Simulation summary

ScPd4Au4(411) surface (#139) by r2SCAN meta-GGA => surface energy 1.35 J/m²
La2RhGe (Amm2) by HISS => lowest optical phonon at the zone centre (negative if imaginary) 56.85 cm⁻¹
Ba2CuGe3 (#69) by r2SCAN meta-GGA => colour CIELAB (L*) 71, colour CIELAB (a*) 0.00, colour CIELAB (b*) 4, colour CIELAB (C*) 4
ZnInGaSe4 (I-4) by r2SCAN+rVV10 shifted to the HSE06 gap => refractive index at 589 nm (across c) 2.92, refractive index at 589 nm (along c) 2.84
bixbyite In2O3, indium-site bismuth (site 1 of 2), 1 in 16 by HSE06 hybrid DFT => calculated widest gap near the Fermi level 2.046 eV, calculated gap between filled and empty levels 2.046 eV; vs expt.: undoped In2O3 (cubic, Ia-3): band gap 2.8 eV (direct)
CrAg5 (Cmmm) by AM05 => magnetic moment 0.72 μB per atom
BeZnS2 (Pmn21) by DFT-LDA => formation energy -1.04 eV per atom
CaV2O6 (C2/m), -1.5% biaxial strain in the (001) plane by RS-DDH => calculated smallest direct gap 5.436 eV
Sr2Ni12Ge7 (#174) by HSE06 hybrid DFT => calculated band gap 0.00 eV
IrNi5 (#65), -2.25% biaxial strain in the (010) plane, other dimensions held by r2SCAN meta-GGA => lowest optical phonon at the zone centre (negative if imaginary) 154.9 cm⁻¹
GeSb4Te4 (P-3m1) by r2SCAN+rVV10 => permittivity at 633 nm (ε1) -18, permittivity at 633 nm (ε2) 49
CuHg2GaSe4 (#82) by SevenNet-0 (machine-learned potential) (remark: without LO-TO splitting) => highest zone-center phonon 216 cm⁻¹
wurtz-stannite Ag2ZnSiS4, silicon-site phosphorus by r2SCAN with HSE06 band edges => transition level above valence band (+1/-1) 1.74 eV, transition level below conduction band (+1/-1) 0.80 eV
ZrNbCB (#123) by WC => formation energy -0.63 eV per atom
AuCu3In2 (#38) by DFT-LDA => density of states within about 0.2 eV of the Fermi level 0.234 states/eV per atom
Zr2RuZn3 (#166) by r2SCAN meta-GGA => plasma frequency 4.13 eV, rms Fermi velocity 4.40 ×10⁵ m/s, resistivity times mean free path 13.3 ×10⁻¹⁶ Ω m², lowest plasma frequency 4.03 eV, highest plasma frequency 4.31 eV, resistivity times mean free path along best axis 12.1 ×10⁻¹⁶ Ω m²
TiWNi2Al4 (#25) by r2SCAN meta-GGA => formation energy -0.30 eV per atom
Mg4TiN4(10-1) surface (#2), Mg termination above N, Mg, N, Mg and MgN, from the bulk band edges by r2SCAN meta-GGA => surface electron affinity 2.11 eV
Cs2Li2CeS4 (#12) by HSE06 hybrid DFT => calculated least direct gap 2.34 eV, calculated band gap with spin-orbit coupling 1.97 eV, calculated least direct gap with spin-orbit coupling 2.20 eV
CrRu3 (#221) by BEEF-vdW => bulk modulus 281 GPa
Na2SrCeTe4 (#10) by r2SCAN+rVV10 => band centre from the valence band top (filled shells, Te 5p) -1.28 eV
TiAl3 (I4/mmm) by r2SCAN meta-GGA => mean Bader charge (Ti) 0.90 e, mean Bader charge (Al) -0.30 e
CdBeSi2N4 (#82) by r2SCAN meta-GGA => formation energy -0.90 eV per atom
Co4B2S6O25 (#2) by HSE06 hybrid DFT => sizes of the largest moments within atomic spheres (Co) 2.65 μB
SrYGa (#139) by PET-OMAD-S (machine-learned potential) => volume 31.1 Å³ per atom
CsKPbF6 (#156), -2% biaxial strain in the (0001) plane by GGA-PBEsol => volume 17.9 Å³ per atom
MgCdSb4 (C2221) by Boltzmann equation in r2SCAN+rVV10 => share of the lattice thermal conductivity that is tunnelling between modes at 300 K by the Boltzmann equation in r2SCAN 6.52 %, ratio of the best direction's lattice thermal conductivity to the worst's at 300 K by the Boltzmann equation in r2SCAN 1.21, lattice thermal conductivity in its worst direction at 300 K by the Boltzmann equation in r2SCAN 1.03 W/(m K), mean width of the phonons, as a share of their frequency, at 300 K by the Boltzmann equation in r2SCAN 2.40 %, mean lattice thermal conductivity at 300 K by the Boltzmann equation in r2SCAN 1.15 W/(m K)
La3Rh7Ir2 (#166) by r2SCAN meta-GGA => mean Bader charge (La) 1.48 e, mean Bader charge (Rh) -0.51 e, mean Bader charge (Ir) -0.45 e
Sm3Co2Ge3(001) surface (#63), no spin by GGA-PBEsol => surface energy 1.12 J/m²
amorphous Si0.68Sc0.23La0.09O1.84 by a learned potential => density 2.913 g/cm³, number density 69.821 atoms/nm³, mean coordination of the cations 4.611
Ta4Nb3W (#123) by r2SCAN meta-GGA => states at Fermi level with spin-orbit coupling 1.22 per eV per atom, cohesive energy with spin-orbit coupling 7.11 eV/atom
C10H6Te2 (#2), -3.6% biaxial strain in the (001) plane by HSE06+D3 => longest distance from H to its first shell of neighbours 1.083 Å